DFT results

Calculations on Ra₄GeSiSe₈ (Pmc2₁, orthorhombic) with HSE06 yield a computed band gap of 2.55 eV. Calculations on V2B (I4/mcm) with r2SCAN yield a magnetic moment of 0.00 μB per atom. With r2SCAN, we obtain for VMo₂ (C2/m, monoclinic) a unscreened plasma energy of free electrons of 6.69 eV, a least unscreened plasma energy over polarisations of 6.38 eV, a lowest plasmon of 11.15 eV, a plasmonic quality −ε1/ε2 at 633 nm of 0.01, a sunlight absorbed by an opaque piece of 34 % and a daylight through a 10 nm film of 14 %. Calculations on BaCoO2 (Cmcm) with r2SCAN yield a largest spin moment on one atom of 0.924 μB. With r2SCAN+rVV10 with HSE06 band edges, we obtain for Li on Be's site in Ag2BeSnSe4 (I-4) (in the growth that favours it most) a formation energy with Fermi level at valence band top (charge 0) of 0.96 eV and a formation energy with Fermi level at valence band top (charge -1) of 1.02 eV. With r2SCAN, we obtain for MnCu (P4/nmm) a density of 7.61 g/cm³, a cohesive energy of 3.62 eV/atom and a states at Fermi level of 0.343 per eV per atom. Calculations on p-type transport in Ba₃Sc₂O₆ (I4/mmm, tetragonal) with HSE06+SOC yield a highest power factor over relaxation time (300 K) of 7.4 ×10¹⁰ W/(m K² s), a highest power factor over relaxation time (600 K) of 22 ×10¹⁰ W/(m K² s) and a highest power factor over relaxation time (900 K) of 36 ×10¹⁰ W/(m K² s). Calculations on Zn₂MnTaO₆ (P1, triclinic) with r2SCAN+U yield an elastic constant (C24) of 24.3 GPa, an elastic constant (C25) of -5.9 GPa, an elastic constant (C26) of 12.2 GPa, an elastic constant (C34) of 27.9 GPa, an elastic constant (C35) of -13.7 GPa and an elastic constant (C36) of 2.0 GPa.